Computed values

Within DFT-HSE06, Cuᵢ in a-Zr–Si–O (16.7 at.% Zr, 16.7 at.% Si and 66.7 at.% O) (remark: this method failed its lab check; a learned potential made the glass) is found to have a site-to-site standard deviation of the ε(+2/+1) transition level relative to the valence band maximum of 0.39 eV, a site-to-site standard deviation of the ε(+1/0) transition level relative to the valence band maximum of 0.18 eV, a site-to-site standard deviation of the ε(0/-1) transition level relative to the valence band maximum of 0.23 eV and a site-to-site standard deviation of the ε(+1/-1) transition level relative to the valence band maximum of 0.17 eV.
W on Ti's site in amorphous SrTiO3 was studied in DFT-HSE06 (remark: this method failed its lab check; a learned potential made the glass), where its site-to-site standard deviation of the ε(+2/+1) transition level relative to the valence band maximum equals 0.24 eV, its site-to-site standard deviation of the ε(+1/0) transition level relative to the valence band maximum equals 0.12 eV and its site-to-site standard deviation of the ε(0/-1) transition level relative to the valence band maximum equals 0.23 eV.
Si_O in a-Zr–Al–O (18.2 at.% Zr, 18.2 at.% Al and 63.6 at.% O) was studied in DFT-HSE06 (remark: this method failed its lab check; a learned potential made the glass), where its site-to-site standard deviation of the ε(+2/+1) transition level relative to the valence band maximum equals 0.27 eV, its site-to-site standard deviation of the ε(+1/0) transition level relative to the valence band maximum equals 0.36 eV, its site-to-site standard deviation of the ε(0/-1) transition level relative to the valence band maximum equals 0.10 eV, its site-to-site standard deviation of the ε(-1/-2) transition level relative to the valence band maximum equals 0.76 eV, its site-to-site standard deviation of the ε(+2/0) transition level relative to the valence band maximum equals 0.21 eV and its site-to-site standard deviation of the ε(0/-2) transition level relative to the valence band maximum equals 0.43 eV.
Within DFT-HSE06, Re_Ge in a-Ge–O (33.3 at.% Ge and 66.7 at.% O) (remark: this method failed its lab check; a learned potential made the glass) is found to have a site-to-site standard deviation of the ε(+2/+1) transition level relative to the valence band maximum of 0.26 eV, a site-to-site standard deviation of the ε(+1/0) transition level relative to the valence band maximum of 0.26 eV and a site-to-site standard deviation of the ε(0/-1) transition level relative to the valence band maximum of 0.37 eV.
Within DFT-HSE06, Ga vacancy in amorphous Ga2O3 (remark: this method failed its lab check; a learned potential made the glass) is found to have a site-to-site standard deviation of the ε(-1/-2) transition level relative to the valence band maximum of 0.15 eV, a site-to-site standard deviation of the ε(-2/-3) transition level relative to the valence band maximum of 0.41 eV and a site-to-site standard deviation of the ε(-1/-3) transition level relative to the valence band maximum of 0.27 eV.
Within DFT-HSE06, Niᵢ in amorphous silicon-nitrogen (42.9 at.% Si and 57.1 at.% N) (remark: this method failed its lab check in oxides; a learned potential made the glass) is found to have a site-to-site standard deviation of the ε(+2/+1) transition level relative to the valence band maximum of 0.37 eV and a site-to-site standard deviation of the ε(+1/0) transition level relative to the valence band maximum of 0.28 eV.
Within DFT-HSE06, La_Hf in a-Al–Hf–O (25 at.% Al, 12.5 at.% Hf and 62.5 at.% O) (remark: this method failed its lab check; a learned potential made the glass) is found to have a site-to-site standard deviation of the ε(0/-1) transition level relative to the valence band maximum of 0.44 eV.
Within DFT-HSE06, Cl on O's site in amorphous Sc2O3 (remark: this method failed its lab check; a learned potential made the glass; the carrier often lies away from the defect) is found to have a site-to-site standard deviation of the ε(+1/0) transition level relative to the valence band maximum of 0.12 eV, a site-to-site standard deviation of the ε(0/-1) transition level relative to the valence band maximum of 0.27 eV and a site-to-site standard deviation of the ε(+1/-1) transition level relative to the valence band maximum of 0.12 eV.